Simulation summary

| Compound | Space group | Method | Result |
|---|---|---|---|
| CeIrGeH | P-6m2 | r²SCAN | cell volume V 62.56 Å³; number of formula units Z 1 |
| Rb2NaSc(BO3)2 | P-3m1 | r²SCAN | cell volume 154.3 Å³; number of atoms in the cell 12; volume per atom 12.86 Å³ |
| CaAl2Si2-type BaCd2As2 | - | vdW-DF | unit cell volume (5 atoms) 150.5 Å³; volume per atom 30.10 Å³ |
| CsKGe2H6 | Pm | r2SCAN+rVV10 | conventional cell volume 187.6 Å³; number of formula units Z 1 |
| La3GdO | Pm-3m | r²SCAN | volume of the conventional unit cell 141.1 Å³; number of atoms in the cell 5 |
| Zn4HgTe5 | R3m | HSE06 | unit cell volume (hexagonal axes) 907.1 Å³; number of formula units Z 3 |
| CuPt-ordered In2PAs | - | PET-OMat-S (machine-learned potential) | volume of the unit cell (hexagonal axes) 336.4 Å³; number of formula units Z 3 |
| NaCl-type InSb | - | PBE | volume of the unit cell (8 atoms) 229.8 Å³; volume per atom 28.73 Å³ |
| Ba2Ag2SeTeF2 | P4mm | PBEsol | conventional cell volume 181.5 Å³; number of formula units Z 1 |
| RbScW2O8 | P-3m1 | r²SCAN | unit cell volume 222.1 Å³; number of atoms in the cell 12; volume per atom 18.51 Å³ |
| RhPdH3 | R3m | PBEsol | unit cell volume (hexagonal axes, 15 atoms) 115.0 Å³ |
| LiSrLaI6 | P-31c | r²SCAN | conventional cell volume (Z = 2) 772.7 Å³ |
| TaNbP2 | Imm2 | PET-MAD-S 1.6 (machine-learned potential) | volume of the conventional unit cell (8 atoms) 126.9 Å³ |
| SnBi4Po7 | P-3m1 | optB86b-vdW | cell volume (Z = 1) 435.2 Å³ |
| Cd3Ag3In2 | Fmmm | r2SCAN+D3(BJ)-ATM | conventional cell volume 634.8 Å³; number of formula units Z 4 |
| Cd4BeTe5 | Imm2 | r2SCAN+rVV10 | cell volume V (Z = 2) 637.0 Å³ |